Simulation summary

Task: estimate the DFT (r2SCAN) result for VTaTi2ZrN5 [Imm2] (remark: another spin order may be lower).
Answer: magnetic moment per formula unit 1.72 μB

Q: What does DFT (r2SCAN) give for AuEuSi [P6_3/mmc]?
A: The magnetic moment per formula unit is 0.00 μB.

Task: estimate the r2SCAN+U result for ZrMnF6 [R-3].
Answer: magnetic moment per formula unit 0.00 μB

Task: estimate the DFT (r2SCAN) result for LiAsP2O7 [P2_1].
Answer: magnetic moment per formula unit 0.00 μB

Task: estimate the hybrid DFT (HSE06) result for CuAlF6 [R-3].
Answer: magnetic moment per formula unit 2.0 μB

Q: What does DFT (r2SCAN) give for K6Si2OS6 [P2_1/c]?
A: The magnetic moment per formula unit is 0.00 μB.

Task: estimate the r2SCAN+U result for MoGa3O6 [Cm].
Answer: magnetic moment per formula unit 0.00 μB

Q: What does DFT (r2SCAN) give for InCe3 [Pm-3m]?
A: The magnetic moment per formula unit is 4.75 μB.

Task: estimate the r2SCAN+rVV10 result for Np2Tl3NaS6 [C2/m].
Answer: magnetic moment per formula unit 0.00 μB

Task: estimate the WC result for RuLa2LiO6 [C2/m] (remark: another spin order may be lower).
Answer: magnetic moment per formula unit 3.0 μB

Q: What does DFT (r2SCAN) give for Al8LaSr3 [R3m]?
A: The magnetic moment per formula unit is 0.00 μB.

Q: What does r2SCAN+rVV10 give for MoMn2Cl7 [C2] (remark: the magnetic order is undecided)?
A: The magnetic moment per formula unit is 0.00 μB.

Q: What does DFT (r2SCAN) give for MgC2 [P4_2/mnm]?
A: The magnetic moment per formula unit is 0.00 μB.

Task: estimate the DFT-PBE result for MnNiZn2Te4 [Pmm2] (remark: doubtful: the k-mesh, or the interpolation on it, may be too coarse; another spin order may be lower).
Answer: magnetic moment per formula unit 3.30 μB

Task: estimate the DFT (r2SCAN) result for Al3Ni2FeAs2 [Pc].
Answer: magnetic moment per formula unit 0.00 μB

Q: What does WC give for NiPtFe2 [Cmmm] (remark: another spin order may be lower)?
A: The magnetic moment per formula unit is 6.42 μB.

Task: estimate the r2SCAN+rVV10 result for spinel Sc2MgTe4.
Answer: magnetic moment per formula unit 0.00 μB

Q: What does r2SCAN+U give for NiAg5Cl12 [P-1]?
A: The magnetic moment per formula unit is 0.00 μB.

Q: What does DFT (r2SCAN) give for double perovskite ReBa2LiO6 [Fm-3m]?
A: The magnetic moment per formula unit is 0.00 μB.

Task: estimate the r2SCAN+rVV10 result for AgCuC2N2 [R-3m].
Answer: magnetic moment per formula unit 0.00 μB

Task: estimate the DFT (r2SCAN) result for Mn2SrAs2 [P-3m1] (remark: in its own antiferromagnetic order).
Answer: magnetic moment per formula unit 0.00 μB

Q: What does vdW-DF2 give for MoSrF6 [C2] (remark: another spin order may be lower)?
A: The magnetic moment per formula unit is 2.0 μB.

Task: estimate the DFT (r2SCAN) result for Bi2YNa2Cs [P2/c].
Answer: magnetic moment per formula unit 0.00 μB

Task: estimate the DFT-PBEsol result for Ta2Cr2TiC5 [I4/mmm] (remark: another spin order may be lower).
Answer: magnetic moment per formula unit 3.35 μB

Task: estimate the hybrid DFT (HSE06) result for In5MnYb [P4/mmm] (remark: 4f moments left out; another spin order may be lower).
Answer: magnetic moment per formula unit 3.7 μB

Task: estimate the DFT (r2SCAN) result for Al2O5Te [P-1].
Answer: magnetic moment per formula unit 0.00 μB

Q: What does DFT (r2SCAN) give for Fe2Pd [Cmmm] (remark: doubtful: it relaxed to a cell whose proportions differ from the given one's by over 8%; another spin order may be lower)?
A: The magnetic moment per formula unit is 6.31 μB.

Q: What does DFT (r2SCAN) give for Ca6SiBi2 [P2_1/c]?
A: The magnetic moment per formula unit is 0.00 μB.

Q: What does DFT (r2SCAN) give for AlPt2Ba [Pmmn]?
A: The magnetic moment per formula unit is 0.00 μB.

Q: What does DFT (r2SCAN) give for CuAu2 [I4/mmm]?
A: The magnetic moment per formula unit is 0.00 μB.

Q: What does DFT-PBE give for Heusler SnMnNi2 [Fm-3m]?
A: The magnetic moment per formula unit is 4.11 μB.

Q: What does r2SCAN+rVV10 give for Li2TiS3 [C2/c]?
A: The magnetic moment per formula unit is 0.00 μB.